[r²SCAN] NiCo8S8 (Fm-3m): unscreened plasma energy of free electrons = 2.30 eV, lowest plasmon = 4.44 eV, width of clear window above plasmon = 0.00 eV, sunlight absorbed by an opaque piece = 40 %, daylight through a 10 nm film = 18 %, mean interband ε2 from 800 to 2500 nm = 41
[r²SCAN] Sr3Zn4 (No. 71): unscreened plasma energy of free electrons = 4.06 eV, least unscreened plasma energy over polarisations = 3.37 eV, lowest plasmon = 10.04 eV, plasmonic quality −ε1/ε2 at 633 nm = 1.3, sunlight absorbed by an opaque piece = 30 %, daylight through a 10 nm film = 45 %
[r²SCAN] CaZrIr4 (No. 216): unscreened plasma energy of free electrons = 2.42 eV, lowest plasmon = 8.30 eV, plasmonic quality −ε1/ε2 at 633 nm = 0.06, sunlight absorbed by an opaque piece = 32 %, daylight through a 10 nm film = 9 %, mean interband ε2 from 800 to 2500 nm = 68
[r²SCAN] CoGa2Al6 (Immm): unscreened plasma energy of free electrons = 4.73 eV, least unscreened plasma energy over polarisations = 4.57 eV, lowest plasmon = 15.44 eV, sunlight absorbed by an opaque piece = 44 %, daylight through a 10 nm film = 12 %, width of hyperbolic range = 0.00 eV
[r²SCAN] LuRuB4 (No. 55): unscreened plasma energy of free electrons = 2.89 eV, least unscreened plasma energy over polarisations = 2.69 eV, lowest plasmon = 22.19 eV, sunlight absorbed by an opaque piece = 54 %, daylight through a 10 nm film = 29 %, width of hyperbolic range = 0.00 eV
[r²SCAN] La2Rh3Sb2 (No. 199): unscreened plasma energy of free electrons = 1.51 eV, lowest plasmon = 12.41 eV, sunlight absorbed by an opaque piece = 50 %, daylight through a 10 nm film = 33 %, mean interband ε2 from 800 to 2500 nm = 31
[r²SCAN+rVV10] CrTeSe (No. 156): unscreened plasma energy of free electrons = 3.95 eV, least unscreened plasma energy over polarisations = 2.60 eV, lowest plasmon = 19.08 eV, sunlight absorbed by an opaque piece = 56 %, daylight through a 10 nm film = 40 %, width of hyperbolic range = 0.00 eV
[r²SCAN] Au2Zn2In (No. 139): unscreened plasma energy of free electrons = 7.13 eV, least unscreened plasma energy over polarisations = 6.28 eV, lowest plasmon = 9.43 eV, plasmonic quality −ε1/ε2 at 633 nm = 0.92, sunlight absorbed by an opaque piece = 22 %, daylight through a 10 nm film = 19 %
[r²SCAN] Ni7AlAs2 (No. 139): unscreened plasma energy of free electrons = 4.33 eV, least unscreened plasma energy over polarisations = 4.08 eV, lowest plasmon = 19.36 eV, plasmonic quality −ε1/ε2 at 633 nm = 0.50, sunlight absorbed by an opaque piece = 36 %, daylight through a 10 nm film = 26 %
[r²SCAN] Ca4YAg5 (No. 123): unscreened plasma energy of free electrons = 5.34 eV, least unscreened plasma energy over polarisations = 4.87 eV, lowest plasmon = 10.23 eV, plasmonic quality −ε1/ε2 at 633 nm = 0.81, sunlight absorbed by an opaque piece = 31 %, daylight through a 10 nm film = 52 %
[r²SCAN] Au6ZnSb (No. 123): unscreened plasma energy of free electrons = 5.99 eV, least unscreened plasma energy over polarisations = 5.53 eV, lowest plasmon = 10.71 eV, plasmonic quality −ε1/ε2 at 633 nm = 0.97, sunlight absorbed by an opaque piece = 27 %, daylight through a 10 nm film = 28 %
[r²SCAN] SmNi2P2 (No. 139): unscreened plasma energy of free electrons = 4.42 eV, least unscreened plasma energy over polarisations = 4.17 eV, lowest plasmon = 18.23 eV, sunlight absorbed by an opaque piece = 48 %, daylight through a 10 nm film = 32 %, width of hyperbolic range = 0.00 eV
[r²SCAN] CaRhAlSi2 (No. 119): unscreened plasma energy of free electrons = 4.09 eV, least unscreened plasma energy over polarisations = 3.29 eV, lowest plasmon = 17.00 eV, sunlight absorbed by an opaque piece = 49 %, daylight through a 10 nm film = 27 %, width of hyperbolic range = 0.00 eV
[r²SCAN] Ti3InH (No. 221): unscreened plasma energy of free electrons = 2.04 eV, lowest plasmon = 6.27 eV, plasmonic quality −ε1/ε2 at 633 nm = 0.08, sunlight absorbed by an opaque piece = 43 %, daylight through a 10 nm film = 26 %, mean interband ε2 from 800 to 2500 nm = 40
[r²SCAN] Sc2AuAl (No. 38): unscreened plasma energy of free electrons = 3.55 eV, least unscreened plasma energy over polarisations = 2.58 eV, lowest plasmon = 13.15 eV, plasmonic quality −ε1/ε2 at 633 nm = 0.20, sunlight absorbed by an opaque piece = 42 %, daylight through a 10 nm film = 35 %
[r²SCAN] Y5AsSe4 (No. 71): unscreened plasma energy of free electrons = 5.67 eV, least unscreened plasma energy over polarisations = 5.49 eV, lowest plasmon = 2.24 eV, width of clear window above plasmon = 0.00 eV, plasmonic quality −ε1/ε2 at 633 nm = 1.5, sunlight absorbed by an opaque piece = 38 %
[r²SCAN] Zr3Cu2Si4 (No. 12): unscreened plasma energy of free electrons = 2.73 eV, least unscreened plasma energy over polarisations = 2.50 eV, lowest plasmon = 17.75 eV, sunlight absorbed by an opaque piece = 45 %, daylight through a 10 nm film = 22 %, width of hyperbolic range = 0.00 eV
[r²SCAN] NiAl (No. 12): unscreened plasma energy of free electrons = 4.95 eV, least unscreened plasma energy over polarisations = 3.78 eV, lowest plasmon = 18.12 eV, sunlight absorbed by an opaque piece = 46 %, daylight through a 10 nm film = 35 %, width of hyperbolic range = 0.00 eV
[r²SCAN] MoRu3 (P-6m2): unscreened plasma energy of free electrons = 7.11 eV, least unscreened plasma energy over polarisations = 6.50 eV, lowest plasmon = 10.95 eV, plasmonic quality −ε1/ε2 at 633 nm = 0.11, sunlight absorbed by an opaque piece = 28 %, daylight through a 10 nm film = 7 %
[r²SCAN] Ba2Rh4InSn (No. 164): unscreened plasma energy of free electrons = 3.07 eV, least unscreened plasma energy over polarisations = 0.56 eV, lowest plasmon = 10.24 eV, sunlight absorbed by an opaque piece = 45 %, daylight through a 10 nm film = 37 %, width of hyperbolic range = 0.00 eV
[r²SCAN] IrGa2Al (Cmcm): unscreened plasma energy of free electrons = 4.68 eV, least unscreened plasma energy over polarisations = 3.67 eV, lowest plasmon = 18.07 eV, sunlight absorbed by an opaque piece = 45 %, daylight through a 10 nm film = 26 %, width of hyperbolic range = 0.00 eV
[r²SCAN] Y4PdSeS2 (No. 10): unscreened plasma energy of free electrons = 3.09 eV, least unscreened plasma energy over polarisations = 2.78 eV, lowest plasmon = 12.71 eV, plasmonic quality −ε1/ε2 at 633 nm = 0.01, sunlight absorbed by an opaque piece = 51 %, daylight through a 10 nm film = 47 %
[r²SCAN] SrMgPtGa2 (Imm2): unscreened plasma energy of free electrons = 5.08 eV, least unscreened plasma energy over polarisations = 4.50 eV, lowest plasmon = 12.12 eV, plasmonic quality −ε1/ε2 at 633 nm = 0.39, sunlight absorbed by an opaque piece = 36 %, daylight through a 10 nm film = 27 %
[r²SCAN] Mg2IrP (No. 38): unscreened plasma energy of free electrons = 4.82 eV, least unscreened plasma energy over polarisations = 4.00 eV, lowest plasmon = 18.28 eV, plasmonic quality −ε1/ε2 at 633 nm = 0.18, sunlight absorbed by an opaque piece = 45 %, daylight through a 10 nm film = 30 %
[r²SCAN] Y3Ni2Si4 (C2/m): unscreened plasma energy of free electrons = 3.21 eV, least unscreened plasma energy over polarisations = 2.26 eV, lowest plasmon = 15.69 eV, plasmonic quality −ε1/ε2 at 633 nm = 0.05, sunlight absorbed by an opaque piece = 49 %, daylight through a 10 nm film = 42 %
[r²SCAN] LaCoN (No. 131): unscreened plasma energy of free electrons = 2.37 eV, least unscreened plasma energy over polarisations = 0.35 eV, lowest plasmon = 10.96 eV, sunlight absorbed by an opaque piece = 53 %, daylight through a 10 nm film = 39 %, width of hyperbolic range = 0.04 eV
[r²SCAN] BaLaPt10 (No. 47): unscreened plasma energy of free electrons = 4.66 eV, least unscreened plasma energy over polarisations = 4.04 eV, plasmonic quality −ε1/ε2 at 633 nm = 0.22, sunlight absorbed by an opaque piece = 35 %, daylight through a 10 nm film = 19 %, width of hyperbolic range = 0.00 eV
[r²SCAN] ScTa2C3 (Immm): unscreened plasma energy of free electrons = 5.37 eV, least unscreened plasma energy over polarisations = 4.73 eV, lowest plasmon = 18.23 eV, sunlight absorbed by an opaque piece = 50 %, daylight through a 10 nm film = 42 %, width of hyperbolic range = 0.00 eV
[r²SCAN] PdAg4Au3 (C2/m): unscreened plasma energy of free electrons = 7.51 eV, least unscreened plasma energy over polarisations = 7.22 eV, plasmonic quality −ε1/ε2 at 633 nm = 1.3, sunlight absorbed by an opaque piece = 24 %, daylight through a 10 nm film = 41 %, width of hyperbolic range = 0.00 eV
[r²SCAN] TaNbMo (I4mm): unscreened plasma energy of free electrons = 6.93 eV, least unscreened plasma energy over polarisations = 5.63 eV, lowest plasmon = 10.53 eV, plasmonic quality −ε1/ε2 at 633 nm = 0.05, sunlight absorbed by an opaque piece = 34 %, daylight through a 10 nm film = 19 %
[r²SCAN] Sc5TiRu6 (No. 71): unscreened plasma energy of free electrons = 6.36 eV, least unscreened plasma energy over polarisations = 6.10 eV, lowest plasmon = 11.09 eV, sunlight absorbed by an opaque piece = 41 %, daylight through a 10 nm film = 28 %, width of hyperbolic range = 0.00 eV
[r²SCAN] Sc3CuAl3Si2 (No. 189): unscreened plasma energy of free electrons = 3.59 eV, least unscreened plasma energy over polarisations = 2.67 eV, lowest plasmon = 15.96 eV, sunlight absorbed by an opaque piece = 45 %, daylight through a 10 nm film = 20 %, width of hyperbolic range = 0.00 eV